Task: estimate the DFT-PBE result for TlGaAs$_{2}$ (#123).
Answer: unit-cell volume 95.69 Å³ and number of formula units Z 1

Task: estimate the EAM (force field) result for WTa$_{5}$ (#10).
Answer: unit-cell volume (Z = 1) 105.5 Å³ and volume per atom 17.58 Å³

Task: estimate the DFT (LDA) result for AgAu3Pb (C2/c).
Answer: unit-cell volume 370.6 Å³ and number of formula units Z 4

Q: What does SevenNet-0 (machine-learned potential) give for FeGa (#221)?
A: The unit-cell volume is 24.53 Å³ and the number of atoms in the cell is 2.

Task: estimate the DFT (LDA) result for MgCu$_{2}$F$_{8}$ (#97).
Answer: unit-cell volume 235.8 Å³ and number of atoms in the cell 22

Q: What does MACE-MPA-0 (machine-learned potential) give for alpha-cristobalite GeO2 (P41212)?
A: The unit-cell volume is 193.2 Å³, the number of formula units Z is 4 and the volume per atom is 16.10 Å³.

Task: estimate the r²SCAN+rVV10 result for CsAuO$_{2}$ (#63).
Answer: unit-cell volume (Z = 4) 378.4 Å³

Q: What does r²SCAN+rVV10 give for C10H8Cl2CuN2 (P-1)?
A: The unit-cell volume (Z = 2) is 491.3 Å³.

Task: estimate the DFT-HSE06 result for Zr$_{3}$Ti$_{6}$CN$_{2}$ (#12).
Answer: unit-cell volume 365.4 Å³ and number of formula units Z 2

Task: estimate the DFT-PBEsol result for NaAgO$_{4}$ (#10).
Answer: unit-cell volume 72.70 Å³ and number of formula units Z 1

Q: What does PET-MAD-S 1.6 (machine-learned potential) give for TiMo$_{2}$Pt (#131)?
A: The unit-cell volume is 125.0 Å³ and the number of atoms in the cell is 8.

Q: What does r²SCAN+rVV10 give for Cu(OH)F (#7)?
A: The unit-cell volume is 71.44 Å³ and the number of atoms in the cell is 8.